First-principles data

- K-Au-Pb compound K3Au5Pb (Imma, orthorhombic): r²SCAN total spin moment 0.00 μB per formula unit
- niobium tin selenide Nb6SnSe (Pmma, orthorhombic): r²SCAN total spin moment 0.00 μB per formula unit
- lithium palladium oxide LiPd4O5 (P2/m, monoclinic): r²SCAN total spin moment 0.00 μB per formula unit
- D03-ordered AlFe3: optB88-vdW total spin moment 5.87 μB per formula unit
- nickel palladium phosphide NiPdP4 (P-1, triclinic): r²SCAN+rVV10 total spin moment 0.00 μB per formula unit
- silver copper aluminum telluride AgCuAl2Te4 (I-4, tetragonal): r²SCAN+rVV10 total spin moment 0.00 μB per formula unit
- Si3P4 (I-42m, tetragonal): r²SCAN total spin moment 0.00 μB per formula unit
- calcium platinum fluoride CaPtF6 (R-3, rhombohedral): GGA-PBE total spin moment 0.00 μB per formula unit
- calcium copper sulfide Ca2Cu2S3 (P6_3/mmc, hexagonal): r²SCAN total spin moment 0.00 μB per formula unit
- Cu2GeO5 (P1, triclinic): r²SCAN total spin moment 0.00 μB per formula unit
- calcium europium aluminum germanide CaEu2Al6Ge6 (P-31m, trigonal): optPBE-vdW (remark: another spin order may be lower) total spin moment 13.75 μB per formula unit
- TaNbO5 (P-6m2): GGA-PBE total spin moment 0.00 μB per formula unit
- La3Sb2Se3 (I4/mmm, tetragonal): r²SCAN total spin moment 0.00 μB per formula unit
- Zr2MoHf3C2N4 (Amm2, orthorhombic): LDA total spin moment 0.40 μB per formula unit
- orthorhombic Ni2Si: r²SCAN total spin moment 0.00 μB per formula unit
- BiSb2S5 (Imm2, orthorhombic): r²SCAN+rVV10 total spin moment 0.00 μB per formula unit